Calculated properties

| Compound | Space group | Theory | Result |
|---|---|---|---|
| Ba<sub>2</sub>PbSnO<sub>6</sub> (barium lead tin oxide) | P4/mmm | DFT-PBEsol | cell volume V (Z = 1) 149.7 Å³ |
| WAlO<sub>4</sub> (tungsten aluminum oxide) | Cmmm | DFT-r2SCAN | cell volume V 118.8 Å³; number of atoms in the cell 12; volume per atom 9.897 Å³ |
| Ni3O2(BO3) | Pbam | r²SCAN+U | cell volume V (Z = 4) 327.6 Å³ |
| AgGaSTe | I2<sub>1</sub>2<sub>1</sub>2<sub>1</sub> | DFT-PBEsol | cell volume V 399.5 Å³; number of atoms in the cell 16 |